Computed values

We ran DFT (r2SCAN) on CuGa2Al6 [Immm] and found that its interband contribution to ε_2 at 3 eV is 20 and its interband contribution to ε_2 at 5 eV is 4.1.
When orthorhombic Au4Sn3Bi [Cmmm] is calculated with DFT (r2SCAN), the interband contribution to ε_2 at 3 eV is 5.2 and the interband contribution to ε_2 at 5 eV is 3.0.